DFT results

HSE06 + spin-orbit coupling predicts that hole carriers in orthorhombic KLi2As (Pmmn) has a S at carrier concentration 1e+18 cm⁻³ and T = 600 K of 596 μV/K, a S at carrier concentration 1e+19 cm⁻³ and T = 600 K of 398 μV/K, a S at carrier concentration 1e+20 cm⁻³ and T = 600 K of 205 μV/K and a S at carrier concentration 1e+21 cm⁻³ and T = 600 K of 59 μV/K. r²SCAN + spin-orbit coupling predicts that CB electrons in scheelite-type SrZnF4 has a S at carrier concentration 1e+18 cm⁻³ and T = 600 K of -509 μV/K, a S at carrier concentration 1e+19 cm⁻³ and T = 600 K of -313 μV/K and a S at carrier concentration 1e+20 cm⁻³ and T = 600 K of -136 μV/K.